Simulation summary

compound	symmetry	case	functional	remark	defect formation enthalpy with the Fermi energy at midgap [eV]
ordered AlSb$_{0.5}$As$_{0.5}$	I-42d	C on the As site, growth conditions most conducive to defect formation	r2SCAN+rVV10 with HSE06 band edges	-	1.03
As$_4$Be$_2$GeSn	I-4	H in an interstitial position, growth conditions most conducive to defect formation	r2SCAN with HSE06 band edges	-	2.01
Pb5Ti5O14	P1	F on O's site, site 1a at 0.42 0.78 0.89, in the growth that favours it most	r2SCAN with HSE06 band edges	further charges may be stable	1.05
O$_{10}$Sc$_2$Se$_3$	P2$_1$/c	O monovacancy, Wyckoff position 4e at (0.27, 0.72, 0.88), chemical potentials fixed by the host's decomposition products	r2SCAN with HSE06 band edges	further charges may be stable; From another starting structure this defect rearranged the whole cell, so a lower form exists, its energies are upper limits, and its levels may be wrong	0.62
Rb$_2$ScTe$_4$Y	P2/m	Rb antisite on the Y site, growth conditions most conducive to defect formation	r2SCAN+rVV10 with HSE06 band edges	further charges may be stable	1.23
Ge$_2$N$_6$Sr$_5$	C2/c	Sr interstitial, chemical potentials set by the host's decomposition products	r2SCAN with HSE06 band edges	further charges may be stable	1.64
ordered Cd$_{0.5}$Zn$_{0.5}$Te	Cm	Te antisite on the Cd site, 2a position (0, 0, 0), optimal growth conditions for forming this defect	r2SCAN+rVV10 with HSE06 band edges	further charges may be stable	1.34
Br$_4$CuLi$_2$Na	I-42m	H in an interstitial position, growth conditions most conducive to defect formation	r2SCAN+rVV10 with HSE06 band edges	-	1.66
C10H12CdN4O4	P-1	S on O's site, site 2i at 0.13 0.29 0.89, in equilibrium with the phases into which the crystal would decompose	r2SCAN+rVV10 with HSE06 band edges	further charges may be stable	1.75
Ba$_5$O$_{21}$Si$_8$	C2/c	O monovacancy, 8f (0.2, 0.39, 0.65), growth conditions giving the lowest defect formation energy	r2SCAN with HSE06 band edges	further charges may be stable; The perfect crystal gains by a distortion that a defect or a carrier set off in another calculation, so it is probably unstable at 0 K, and these numbers are for the undistorted form	0.84
Ag2InGaS4	I-4	Cr on Ga's site, in the growth that favours it most	r2SCAN with HSE06 band edges	further charges may be stable	1.18
krieselite (Al$_2$F$_2$GeO$_4$)	-	O antisite on the F site, growth conditions most conducive to defect formation	r2SCAN with HSE06 band edges	further charges may be stable	1.35
Ca$_2$O$_8$Zr$_3$	C2/m	O monovacancy, 4i site, fractional coordinates 0.4, 0, 0.57, growth regime where this defect forms most readily	r2SCAN with HSE06 band edges	further charges may be stable	-0.90
CdCu$_2$S$_2$Se$_2$Sn	Fmm2	Se monovacancy, growth conditions most conducive to defect formation	r2SCAN with HSE06 band edges	further charges may be stable	0.90
Zn3In2Se6	R3	In on Zn's site, in the growth that favours it most	r2SCAN+rVV10 with HSE06 band edges	-	-0.22
BaZnF$_4$ (barium zinc fluoride)	Cmc2$_1$	Zn monovacancy, growth conditions most conducive to defect formation	r2SCAN with HSE06 band edges	further charges may be stable	-1.83
Mg$_4$N$_4$Ti	P-1	C on the N site, 2i site, fractional coordinates 0.49, 0.81, 0.89, growth regime where this defect forms most readily	r2SCAN with HSE06 band edges	-	2.17
OsTe$_2$ (osmium ditelluride)	Pnnm	As on the Te site, growth conditions most conducive to defect formation	r2SCAN with HSE06 band edges	-	0.69
Ba$_2$P$_2$Se$_6$ (barium hexaselenohypodiphosphate)	P2$_1$/c	Br on the Se site, site 4e, (x, y, z) = (0.33, 0.52, 0.26), μ limit with the lowest defect E$_{form}$	r2SCAN+rVV10 with HSE06 band edges	-	1.29
Cs2Ac2ZrSe6	C2/m	Zr vacancy, in the growth that favours it most	r2SCAN+rVV10 with HSE06 band edges	further charges may be stable	3.71
BaCu$_2$GeSe$_4$	P3$_1$21	F on the Se site, 6c site at fractional coordinates (0.04, 0.53, 0.05), growth optimized for forming this defect	r2SCAN+rVV10 with HSE06 band edges	-	1.91
CaSnF6	R-3	F vacancy, in the growth that favours it most	r2SCAN with HSE06 band edges	-	0.50
BaO$_3$Sr$_2$	P-3m1	Sr antisite on the Ba site, growth conditions most conducive to defect formation	r2SCAN with HSE06 band edges	Its formation energy is below zero at every Fermi level, so either the crystal takes up this defect in bulk, or a competing phase that would limit it isn't listed	-0.21
BiInSe$_3$	R3m	Sn on the Bi site, growth conditions most conducive to defect formation	r2SCAN+rVV10 with HSE06 band edges	-	0.15
Al$_2$Cu$_2$SSe$_3$	C2	S monovacancy, growth conditions most conducive to defect formation	r2SCAN with HSE06 band edges	-	2.09
Hf$_2$S$_6$Ti	C2/m	Nb on the Ti site, growth conditions most conducive to defect formation	r2SCAN+rVV10 with HSE06 band edges	-	0.21
ordered Cd$_{0.5}$Zn$_{0.5}$Se	I-42d	Li on the Cd site, growth conditions most conducive to defect formation	r2SCAN+rVV10 with HSE06 band edges	-	0.17
ordered Ga$_{0.75}$Al$_{0.25}$N	Pm	Mg on the Al site, growth conditions most conducive to defect formation	r2SCAN with HSE06 band edges	further charges may be stable	0.75
In2GeS4	Pnma	interstitial In, in the growth that favours it most	r2SCAN with HSE06 band edges	-	1.96
ordered Ge$_{0.5}$Si$_{0.5}$O$_2$	P3$_1$21	P on the Si site, growth conditions most conducive to defect formation	r2SCAN with HSE06 band edges	-	-0.41
ordered ZrSe$_{0.5}$S$_{1.5}$	C2/m	Zr monovacancy, 4i site, fractional coordinates 0.25, 0, 0.63, growth regime where this defect forms most readily	r2SCAN+rVV10 with HSE06 band edges	further charges may be stable	3.09
wurtzite zinc telluride	P6$_3$mc	Zn monovacancy, growth conditions most conducive to defect formation	r2SCAN+rVV10 with HSE06 band edges	-	0.12